PET-OMAD-S (machine-learned potential) predicts that AlGa2BN4 (No. 111) (+1.5% (001) biaxial strain, out-of-plane dimension fixed) has an elastic strain energy of 6.690 meV per atom and an average in-plane stress (tensile positive) of 7.210 GPa. GGA-PBEsol predicts that ordered InP0.8Sb0.2 (No. 119) (under biaxial strain of -3% in the (001) plane) has an elastic strain energy of 13.14 meV per atom and an average in-plane stress (tensile positive) of -2.664 GPa. r²SCAN+D3(BJ)-ATM gives RuSr2H6 (No. 225) (under biaxial strain of +3% in the (001) plane) an elastic strain energy of 8.039 meV per atom and an average in-plane stress (tensile positive) of 3.438 GPa. HSE06 gives Mo4W3Ta (No. 47) (under biaxial strain of +0.75% in the (100) plane) (remark: doubtful) an elastic strain energy of 3.178 meV per atom. GGA-PBEsol predicts that Mg2AgAlSe4 (I-42m) (+2.4% biaxial strain in the (001) plane) has an elastic strain energy of 3.961 meV per atom and an average in-plane stress (tensile positive) of 1.030 GPa. PET-MAD-S 1.6 (machine-learned potential) predicts that LN-type zinc metatitanate (+1.6% strain along [1-100], no Poisson relaxation) has an elastic strain energy of 2.656 meV per atom and a uniaxial stress σ (positive in tension) of 5.000 GPa. r²SCAN+D3(BJ) gives Hg2SO4 (dimercury sulfate) (No. 13) (under biaxial strain of +2.4% in the (001) plane) an elastic strain energy of 4.004 meV per atom and an average in-plane stress (tensile positive) of 1.860 GPa. SevenNet-0+D3(BJ) (machine-learned potential) gives Mg4Ba4AsP3O2 (No. 38) (under biaxial strain of -1.5% in the (010) plane) an elastic strain energy of 2.228 meV per atom and an average in-plane stress (tensile positive) of -1.058 GPa. GGA-PBEsol gives In5SnSb2AsTe (P1) (+1% biaxial strain in the (001) plane) an elastic strain energy of 1.268 meV per atom and an average in-plane stress (tensile positive) of 0.613 GPa. PET-OMAD-S (machine-learned potential) predicts that HfCu2P2 (No. 164) (under biaxial strain of -0.5% in the (0001) plane) has an elastic strain energy of 0.560 meV per atom and an average in-plane stress (tensile positive) of -1.221 GPa. SCAN+rVV10 predicts that Al2PtIrMg4 (No. 187) (under biaxial strain of -2% in the (0001) plane) has an elastic strain energy of 11.57 meV per atom and an average in-plane stress (tensile positive) of -5.822 GPa. TM gives NaCl-type gallium mononitride (under biaxial strain of +4.5% in the (110) plane) an elastic strain energy of 54.20 meV per atom and an average in-plane stress (tensile positive) of 20.34 GPa. GGA-PBEsol predicts that hafnon (hafnium(IV) silicate) (-0.5% [001] uniaxial strain) has an elastic strain energy of 0.368 meV per atom and a uniaxial stress σ (positive in tension) of -2.031 GPa. GGA-PBEsol gives AgCa2LiCl6 (No. 146) (under biaxial strain of -1% in the (0001) plane) an elastic strain energy of 0.894 meV per atom and an average in-plane stress (tensile positive) of -0.419 GPa. r²SCAN gives AlB2P2As (No. 44) (under biaxial strain of -0.5% in the (100) plane) an elastic strain energy of 0.789 meV per atom and an average in-plane stress (tensile positive) of -1.605 GPa. optPBE-vdW gives ordered Ba2Sn0.5Ge0.5Bi2 (No. 8) (+2.4% (010) biaxial strain, out-of-plane dimension fixed) an elastic strain energy of 7.714 meV per atom and an average in-plane stress (tensile positive) of 1.333 GPa. EAM (force field) predicts that Ag3Pt5 (No. 38) (+1% (001) biaxial strain, out-of-plane dimension fixed) has an elastic strain energy of 4.572 meV per atom and an average in-plane stress (tensile positive) of 4.612 GPa. GFN1-xTB (tight binding) gives AlRh7 (No. 225) (under biaxial strain of -2.25% in the (001) plane) an elastic strain energy of 13.56 meV per atom and an average in-plane stress (tensile positive) of -7.572 GPa. MACE-MPA-0 (machine-learned potential) predicts that TaK3SeTe3 (No. 160) (+2.4% strain along [1-100], no Poisson relaxation) has an elastic strain energy of 1.460 meV per atom and a uniaxial stress σ (positive in tension) of 0.476 GPa. SG4 predicts that chalcopyrite-type CuPN2 (+2.25% [110] uniaxial strain) has an elastic strain energy of 3.745 meV per atom and a uniaxial stress σ (positive in tension) of 5.704 GPa. LDA predicts that ordered Mg0.5Zn0.25Cd0.25Se (No. 8) (under biaxial strain of +3% in the (010) plane) has an elastic strain energy of 12.95 meV per atom and an average in-plane stress (tensile positive) of 2.723 GPa. SevenNet-l3i5 (machine-learned potential) predicts that ordered Zn0.5Hg0.5Te (No. 156) (under biaxial strain of +3% in the (11-20) plane) has an elastic strain energy of 11.45 meV per atom and an average in-plane stress (tensile positive) of 1.838 GPa. r²SCAN+D3(BJ) gives IrLaH6 (No. 166) (under biaxial strain of -1.2% in the (11-20) plane) an elastic strain energy of 1.370 meV per atom and an average in-plane stress (tensile positive) of -2.008 GPa. rVV10 gives Sn3S2Se4 (P3m1) (+1% uniaxial strain along [0001], other dimensions held) an elastic strain energy of 0.255 meV per atom and a uniaxial stress σ (positive in tension) of 0.305 GPa. PET-OMat-S (machine-learned potential) gives double perovskite strontium aluminum tantalate (No. 225) (+1.2% [001] uniaxial strain) an elastic strain energy of 1.154 meV per atom and a uniaxial stress σ (positive in tension) of 2.479 GPa. SevenNet-l3i5 (machine-learned potential) predicts that ordered HgSe0.4Te0.6 (No. 160) (+1.5% strain along [1-100], no Poisson relaxation) has an elastic strain energy of 1.399 meV per atom and a uniaxial stress σ (positive in tension) of 0.862 GPa. r²SCAN gives IrSbTe (No. 198) (under biaxial strain of +2% in the (111) plane) (remark: doubtful: two programs disagree under PBEsol) an elastic strain energy of 13.67 meV per atom. MACE-MPA-0 (machine-learned potential) predicts that MnMgRb2F6 (No. 123) (+1.5% (001) biaxial strain, out-of-plane dimension fixed) (remark: not the ground state) has an elastic strain energy of 2.911 meV per atom and an average in-plane stress (tensile positive) of 1.953 GPa. r²SCAN+rVV10 predicts that MoSeTe (No. 160) (under biaxial strain of +3% in the (0001) plane) has an elastic strain energy of 21.83 meV per atom and an average in-plane stress (tensile positive) of 4.971 GPa. rev-vdW-DF2 predicts that ordered InSe0.5S0.5 (No. 8) (+2% strain along [010], no Poisson relaxation) has an elastic strain energy of 2.247 meV per atom and a uniaxial stress σ (positive in tension) of 1.411 GPa. SG4 predicts that beta-platinic oxide (No. 58) (-4.5% strain along [001], no Poisson relaxation) has an elastic strain energy of 33.19 meV per atom and a uniaxial stress σ (positive in tension) of -21.93 GPa. PET-OMAD-S (machine-learned potential) gives rutile germanium(IV) oxide (No. 136) (under biaxial strain of -1% in the (110) plane) an elastic strain energy of 3.880 meV per atom and an average in-plane stress (tensile positive) of -6.707 GPa.